{"compound": "ThCu2Sn", "space_group": "P63/mmc", "method": "r2SCAN", "unit-cell volume (8 atoms) [Å³]": 159.4, "volume per atom [Å³]": 19.93}
{"compound": "UPdGe", "space_group": "No. 62", "method": "r2SCAN", "unit-cell volume [Å³]": 241.8, "number of atoms in the cell": 12}
{"compound": "MnNiAs2", "space_group": "No. 164", "method": "r2SCAN", "unit-cell volume [Å³]": 61.60, "number of atoms in the cell": 4}
{"compound": "RhPt4", "space_group": "No. 87", "method": "PBEsol", "unit-cell volume [Å³]": 147.1, "number of atoms in the cell": 10}
{"compound": "MgPt2", "space_group": "P-62m", "method": "r²SCAN+SOC", "unit-cell volume (6 atoms) [Å³]": 92.41, "volume per atom [Å³]": 15.40}
{"compound": "rocksalt SrSe", "space_group": "No. 225", "method": "AM05", "unit-cell volume [Å³]": 241.2, "number of formula units Z": 4}
{"compound": "La3HgO", "space_group": "No. 74", "method": "r²SCAN+rVV10", "unit-cell volume [Å³]": 509.4, "number of formula units Z": 4}
{"compound": "BaCaI4", "space_group": "P212121", "method": "HSEsol", "unit-cell volume (24 atoms) [Å³]": 985.0}
{"compound": "HfTi3N2", "space_group": "No. 38", "method": "r2SCAN", "unit-cell volume [Å³]": 156.6, "number of formula units Z": 2}
{"compound": "KTiS2", "space_group": "No. 164", "method": "RPBE", "unit-cell volume (Z = 1) [Å³]": 87.27}
{"compound": "CsGeSbBr6", "space_group": "No. 149", "method": "PET-OMAD-S (machine-learned potential)", "unit-cell volume [Å³]": 359.0, "number of atoms in the cell": 9}
{"compound": "Ti2Nb3B6", "space_group": "Amm2", "method": "r2SCAN", "unit-cell volume [Å³]": 230.6, "number of atoms in the cell": 22, "volume per atom [Å³]": 10.48}
{"compound": "CdPbTeO6", "space_group": "No. 149", "method": "HSE06", "unit-cell volume (Z = 1) [Å³]": 121.4}
{"compound": "Cr2MoVN4", "space_group": "No. 156", "method": "r²SCAN+rVV10", "unit-cell volume [Å³]": 69.04, "number of atoms in the cell": 8, "volume per atom [Å³]": 8.630}
{"compound": "Hf2Ti3Ge3", "space_group": "No. 193", "method": "r2SCAN", "unit-cell volume (16 atoms) [Å³]": 282.6}
{"compound": "anatase-type SnO2", "space_group": "I41/amd", "method": "LDA", "unit-cell volume (12 atoms) [Å³]": 164.3, "volume per atom [Å³]": 13.70}
{"compound": "MgCdHg2Se4", "space_group": "P4mm", "method": "r2SCAN", "unit-cell volume (8 atoms) [Å³]": 184.4}
{"compound": "CaAu2O4", "space_group": "No. 88", "method": "PBEsol", "unit-cell volume [Å³]": 364.9, "number of formula units Z": 4, "volume per atom [Å³]": 13.03}
{"compound": "ScMgNi5", "space_group": "No. 129", "method": "r2SCAN", "unit-cell volume [Å³]": 181.6, "number of atoms in the cell": 14, "volume per atom [Å³]": 12.97}
{"compound": "Au2Na3Ag3Se4", "space_group": "No. 8", "method": "MACE-MPA-0 (machine-learned potential)", "unit-cell volume (24 atoms) [Å³]": 647.2, "volume per atom [Å³]": 26.97}
{"compound": "Cu2Sb-type MnAlGe", "space_group": "P4/nmm", "method": "PBEsol", "unit-cell volume [Å³]": 86.30, "number of atoms in the cell": 6}
{"compound": "Zr3Ir2PdIn2Al", "space_group": "Amm2", "method": "r2SCAN", "unit-cell volume [Å³]": 333.5, "number of formula units Z": 2}
{"compound": "WGe3O8", "space_group": "No. 5", "method": "PBE", "unit-cell volume [Å³]": 424.9, "number of atoms in the cell": 24, "volume per atom [Å³]": 17.70}
{"compound": "Rh4NiFe5", "space_group": "No. 156", "method": "PBEsol", "unit-cell volume (10 atoms) [Å³]": 123.0, "volume per atom [Å³]": 12.30}